DFT results

Task: estimate the DFT-PBEsol result for YAuO3 [R32].
Answer: unit-cell volume (hexagonal axes, Z = 6) 411.8 Å³

Task: estimate the r²SCAN+rVV10 result for Sn4SiTe5 [P1].
Answer: unit-cell volume 308.8 Å³ and number of formula units Z 1

Task: estimate the DFT-HSE06 result for NbMo2Ge2Si4 [Fmm2].
Answer: unit-cell volume 510.4 Å³, number of atoms in the cell 36 and volume per atom 14.18 Å³

Task: estimate the DFT-HSE06 result for PdMg2 [I4/mmm].
Answer: unit-cell volume (6 atoms) 108.0 Å³

Q: What does DFT-r2SCAN give for Hf3V2Pt3C [P63/mcm]?
A: The unit-cell volume (18 atoms) is 280.8 Å³ and the volume per atom is 15.60 Å³.

Task: estimate the rVV10 result for AgBrCl [P2/m].
Answer: unit-cell volume (Z = 2) 158.0 Å³

Task: estimate the MACE-MPA-0 (machine-learned potential) result for Al5Ge3 [P1].
Answer: unit-cell volume 167.1 Å³ and number of atoms in the cell 8

Task: estimate the MS1 result for CrZr7 [Cmmm].
Answer: unit-cell volume 346.4 Å³ and number of atoms in the cell 16

Task: estimate the DFT-r2SCAN result for CrAlCa2F10 [P-1].
Answer: unit-cell volume (14 atoms) 190.1 Å³ and volume per atom 13.58 Å³

Q: What does DFT-PBEsol give for Sn6GaIn8 [R-3]?
A: The unit-cell volume (hexagonal axes, Z = 3) is 1171 Å³.

Task: estimate the DFT-PBE result for NiCoFe [I4mm].
Answer: unit-cell volume (Z = 2) 67.15 Å³ and volume per atom 11.19 Å³

Q: What does OFR2 give for ScYCTe [P63mc]?
A: The unit-cell volume (8 atoms) is 159.0 Å³ and the volume per atom is 19.88 Å³.

Q: What does DFT-r2SCAN give for Sc4Ga2O [I4/mmm]?
A: The unit-cell volume is 258.6 Å³, the number of atoms in the cell is 14 and the volume per atom is 18.47 Å³.

Task: estimate the DFT-r2SCAN result for ThY3As4 [Cmmm].
Answer: unit-cell volume (Z = 2) 405.4 Å³

Q: What does revTPSS give for HfAc2N2Te2 [I4/mmm]?
A: The unit-cell volume is 329.4 Å³ and the number of atoms in the cell is 14.

Q: What does MACE-MPA-0 (machine-learned potential) give for Bi2FeNb6 [P-62m]?
A: The unit-cell volume is 169.7 Å³ and the number of atoms in the cell is 9.

Q: What does RPBE give for defect chalcopyrite Ga2HgS4?
A: The unit-cell volume is 349.4 Å³, the number of atoms in the cell is 14 and the volume per atom is 24.96 Å³.

Task: estimate the DFT-PBEsol result for AlB2-type WB2 [P6/mmm].
Answer: unit-cell volume 26.05 Å³ and number of formula units Z 1

Task: estimate the SevenNet-0 (machine-learned potential) result for Ir5Sc6Mg [Immm].
Answer: unit-cell volume (24 atoms) 421.2 Å³

Task: estimate the HSE06+D3 result for Hg2Na2Te3 [I213].
Answer: unit-cell volume 936.3 Å³ and number of formula units Z 4

Task: estimate the DFT-PBEsol result for Ga2HfSc3C2 [P3m1].
Answer: unit-cell volume 132.0 Å³, number of atoms in the cell 8 and volume per atom 16.50 Å³

Q: What does MACE-MPA-0 (machine-learned potential) give for Hf2PbBaO6 [Amm2]?
A: The unit-cell volume is 295.1 Å³, the number of atoms in the cell is 20 and the volume per atom is 14.75 Å³.

Q: What does SevenNet-0 (machine-learned potential) give for Ca2MgF6 [Immm]?
A: The unit-cell volume (18 atoms) is 229.1 Å³.

Task: estimate the MACE-MPA-0 (machine-learned potential) result for Na2Ge2O5 [C2/m].
Answer: unit-cell volume (18 atoms) 246.3 Å³